{"compound": "TaSe2H", "space_group": "R3m, #160", "method": "rev-vdW-DF2", "orientationally averaged effective hole mass (harmonic average) [m_0]": 1.126}
{"compound": "PdSiSe3", "space_group": "C2/m, #12", "method": "GLLB-SC", "orientationally averaged effective hole mass (harmonic average) [m_0]": 1.189}
{"compound": "RbAuS2", "space_group": "Cmcm, #63", "method": "DFT (r2SCAN)", "orientationally averaged effective hole mass (harmonic average) [m_0]": 1.228}
{"compound": "6H-ZnS", "space_group": "P63mc", "method": "DFT-LDA", "orientationally averaged effective hole mass (harmonic average) [m_0]": 0.373, "experiment": "ZnS (phase not stated): hole mass = 0.58 m_e"}
{"compound": "C4H10N2O4", "space_group": "P2_12_12_1, #19", "system": "-1.5% biaxial strain in the (001) plane, other dimensions held", "method": "EV93", "orientationally averaged effective hole mass (harmonic average) [m_0]": 4.904}
{"compound": "MgMn5Te6", "space_group": "P3m1, #156", "method": "DFT (PBEsol)", "remark": "doubtful: the gap is so narrow that the bands may be inverted", "orientationally averaged effective hole mass (harmonic average) [m_0]": 0.336}
{"compound": "CdHg2Zn2S5", "space_group": "R3m", "system": "at 2 GPa", "method": "DFT (r2SCAN)", "orientationally averaged effective hole mass (harmonic average) [m_0]": 0.318}
{"compound": "AgYPo2", "space_group": "R-3m, #166", "method": "LDA (VWN)", "orientationally averaged effective hole mass (harmonic average) [m_0]": 0.151}
{"compound": "Sn3GeO8", "space_group": "Pmmm", "method": "mBJ", "orientationally averaged effective hole mass (harmonic average) [m_0]": 1.996}
{"compound": "GaB4As4Sb", "space_group": "I-4, #82", "method": "DFT (r2SCAN)", "orientationally averaged effective hole mass (harmonic average) [m_0]": 0.251}
{"compound": "K2HfF6", "space_group": "P-62m", "method": "DFT-LDA", "remark": "doubtful", "orientationally averaged effective hole mass (harmonic average) [m_0]": 6.748}
{"compound": "MgZn5S4Se2", "space_group": "P3m1, #156", "system": "at 4 GPa", "method": "DFT (r2SCAN)", "orientationally averaged effective hole mass (harmonic average) [m_0]": 0.455}
{"compound": "Ba2AlGa3O8", "space_group": "P1", "method": "hybrid DFT (HSE06)", "remark": "doubtful", "orientationally averaged effective hole mass (harmonic average) [m_0]": 3.898}
{"compound": "Mg2Zn2Se3Te", "space_group": "R3m, #160", "method": "mTASK", "orientationally averaged effective hole mass (harmonic average) [m_0]": 0.371}
{"compound": "C16H10HgN4S4", "space_group": "C2, #5", "method": "rVV10", "remark": "doubtful: the cell isn't fully relaxed", "orientationally averaged effective hole mass (harmonic average) [m_0]": 7.861}
{"compound": "BiMoN3", "space_group": "Ama2, #40", "system": "+2% uniaxial strain along [100], other dimensions held", "method": "DFT (r2SCAN)", "orientationally averaged effective hole mass (harmonic average) [m_0]": 0.477, "E_strain [meV per atom]": 4.791, "uniaxial stress σ (positive in tension) [GPa]": 5.182}